When Mg4 Ni1 Sb1 (space group Immm) is calculated with r2SCAN meta-GGA, the states at the Fermi level is 0.42 per eV per atom. We ran r2SCAN meta-GGA on Bi1 Co2 Sc6 (space group Immm) and found that its states at the Fermi level is 0.62 per eV per atom. When Ga1 Ir1 Ta1 (space group P-62m) is calculated with r2SCAN meta-GGA, the states at the Fermi level is 0.35 per eV per atom. We ran r2SCAN meta-GGA on Mg1 Rh5 Si2 Y2 (space group P4/mbm) and found that its states at the Fermi level is 0.23 per eV per atom. When Eu2AgSi3 (space group Fddd) is calculated with r2SCAN meta-GGA, the states at the Fermi level is 0.50 per eV per atom. We ran r2SCAN meta-GGA on Ag3 Sc2 Se6 Sn1 (space group C2/m) and found that its states at the Fermi level is 0.18 per eV per atom. When Ge2 Mn1 Ti2 (space group P4/mbm) is calculated with r2SCAN meta-GGA, the states at the Fermi level is 0.50 per eV per atom. When Ba2 Pd9 Sr1 (space group R-3m) is calculated with r2SCAN meta-GGA, the states at the Fermi level is 0.79 per eV per atom. When orthorhombic PrNiO3 is calculated with r2SCAN+U, the states at the Fermi level is 0.12 per eV per atom. We ran r2SCAN meta-GGA on Mg3 Pt4 Sc2 (space group C2/m) and found that its states at the Fermi level is 0.30 per eV per atom. We ran r2SCAN meta-GGA on Au1 Ba1 Zn11 (space group C2/m) and found that its states at the Fermi level is 0.32 per eV per atom. When Cu1 In3 La3 (space group C2/m) is calculated with r2SCAN meta-GGA, the states at the Fermi level is 0.66 per eV per atom.